{"formula": "Ti2RhAl3", "sg": "P63/mmc", "xc": "r²SCAN", "optical reflectivity R at 450 nm [%]": 45, "optical reflectivity R at 550 nm [%]": 56, "optical reflectivity R at 633 nm [%]": 59, "optical reflectivity R at 650 nm [%]": 59}
{"formula": "Ca3Ni4As4", "sg": "Immm", "xc": "r²SCAN", "optical reflectivity R at 450 nm [%]": 41, "optical reflectivity R at 550 nm [%]": 43, "optical reflectivity R at 633 nm [%]": 51, "optical reflectivity R at 650 nm [%]": 51}
{"formula": "Y4P3Te", "sg": "P63/mmc", "xc": "r²SCAN", "optical reflectivity R at 450 nm [%]": 36, "optical reflectivity R at 550 nm [%]": 31, "optical reflectivity R at 633 nm [%]": 30, "optical reflectivity R at 650 nm [%]": 29}
{"formula": "Sc2MgZr2", "sg": "P-3m1", "xc": "r²SCAN", "optical reflectivity R at 450 nm [%]": 62, "optical reflectivity R at 550 nm [%]": 59, "optical reflectivity R at 633 nm [%]": 57, "optical reflectivity R at 650 nm [%]": 58}
{"formula": "YPd5As", "sg": "P4/mmm", "xc": "r²SCAN", "optical reflectivity R at 450 nm [%]": 50, "optical reflectivity R at 550 nm [%]": 62, "optical reflectivity R at 633 nm [%]": 61, "optical reflectivity R at 650 nm [%]": 60}
{"formula": "PdCuAg2", "sg": "F-43m", "xc": "r²SCAN", "optical reflectivity R at 450 nm [%]": 56, "optical reflectivity R at 550 nm [%]": 56, "optical reflectivity R at 633 nm [%]": 59, "optical reflectivity R at 650 nm [%]": 61}
{"formula": "Fe5NiRh2", "sg": "I4/mmm", "xc": "r²SCAN", "optical reflectivity R at 450 nm [%]": 58, "optical reflectivity R at 550 nm [%]": 55, "optical reflectivity R at 633 nm [%]": 53, "optical reflectivity R at 650 nm [%]": 54}
{"formula": "Y2Au2Sn3", "sg": "Cmcm", "xc": "r²SCAN", "optical reflectivity R at 450 nm [%]": 58, "optical reflectivity R at 550 nm [%]": 61, "optical reflectivity R at 633 nm [%]": 64, "optical reflectivity R at 650 nm [%]": 64}
{"formula": "CaY3Ru2", "sg": "P4/mmm", "xc": "r²SCAN", "optical reflectivity R at 450 nm [%]": 41, "optical reflectivity R at 550 nm [%]": 47, "optical reflectivity R at 633 nm [%]": 53, "optical reflectivity R at 650 nm [%]": 55}
{"formula": "ThPtH", "sg": "P21/m", "xc": "r²SCAN", "optical reflectivity R at 450 nm [%]": 44, "optical reflectivity R at 550 nm [%]": 44, "optical reflectivity R at 633 nm [%]": 43, "optical reflectivity R at 650 nm [%]": 43}
{"formula": "SrAu2Ga3", "sg": "C2/m", "xc": "r²SCAN", "optical reflectivity R at 450 nm [%]": 58, "optical reflectivity R at 550 nm [%]": 65, "optical reflectivity R at 633 nm [%]": 66, "optical reflectivity R at 650 nm [%]": 66}
{"formula": "Mg3InSn2", "sg": "C2/c", "xc": "r²SCAN", "optical reflectivity R at 450 nm [%]": 77, "optical reflectivity R at 550 nm [%]": 76, "optical reflectivity R at 633 nm [%]": 74, "optical reflectivity R at 650 nm [%]": 73}
{"formula": "MgIrAs", "sg": "P-62m", "xc": "r²SCAN", "optical reflectivity R at 450 nm [%]": 35, "optical reflectivity R at 550 nm [%]": 45, "optical reflectivity R at 633 nm [%]": 51, "optical reflectivity R at 650 nm [%]": 52}
{"formula": "SrCa2LaTe4", "sg": "P2/m", "xc": "r²SCAN+rVV10", "optical reflectivity R at 450 nm [%]": 23, "optical reflectivity R at 550 nm [%]": 17, "optical reflectivity R at 633 nm [%]": 14, "optical reflectivity R at 650 nm [%]": 13}
{"formula": "TaPdAu", "sg": "Imm2", "xc": "r²SCAN", "optical reflectivity R at 450 nm [%]": 49, "optical reflectivity R at 550 nm [%]": 51, "optical reflectivity R at 633 nm [%]": 55, "optical reflectivity R at 650 nm [%]": 56}
{"formula": "WMoRuRh", "sg": "Pmmm", "xc": "r²SCAN", "optical reflectivity R at 450 nm [%]": 62, "optical reflectivity R at 550 nm [%]": 63, "optical reflectivity R at 633 nm [%]": 65, "optical reflectivity R at 650 nm [%]": 65}